First-principles data

tetragonal MnSnO4 in P-42_1m, #113; r2SCAN+U; net magnetic moment: 0.00 μB/formula unit
Ag2CdSiTeS3 in Cm; r2SCAN; net magnetic moment: 0.00 μB/formula unit
orthorhombic Ta6W5Rh in Immm, #71; r2SCAN+rVV10; net magnetic moment: 0.00 μB/formula unit
monoclinic C6Cl6 in P2_1/c, #14; HSE06+D3; net magnetic moment: 0.00 μB/formula unit